First-principles data

Task: estimate the PBEsol result for TiTaRu4Al2 in P4/mmm.
Answer: volume of the unit cell (8 atoms) 112.1 Å³

Task: estimate the r2SCAN result for Pa3Si in Pm-3n.
Answer: volume of the unit cell 187.9 Å³ and number of formula units Z 2